Compound & Space group & Method & Result \\
\hline
Ca2IrPdZn & Imm2 & PET-MAD-S 1.6 (machine-learned potential) & cell volume V 205.5 Å³; number of formula units Z 2; volume per atom 20.55 Å³ \\
monoclinic C$_{6}$H$_{20}$Cl$_{2}$N$_{4}$O$_{4}$S & C2/c & r²SCAN+rVV10 & cell volume V (148 atoms) 1311 Å³ \\
hexagonal InBaP & P6$_{3}$/mmc & DFT-LDA & unit cell volume (Z = 2) 167.1 Å³ \\
Ba2CdP2 & Ibam & DFT (PBEsol) & unit cell volume 594.8 Å³; number of formula units Z 4 \\
orthorhombic AlGa$_{5}$N$_{6}$ & Pmm2 & GFN1-xTB (tight binding) & conventional cell volume (12 atoms) 153.7 Å³ \\
trigonal InCuNi & P3m1 & DFT (PBE) & unit cell volume 88.55 Å³; number of formula units Z 2 \\
ScAl3N4 & Amm2 & PET-MAD-S 1.6 (machine-learned potential) & cell volume 182.9 Å³; number of formula units Z 2 \\
trigonal Sn$_{6}$O & P-31c & DFT (PBEsol) & unit cell volume (14 atoms) 324.0 Å³ \\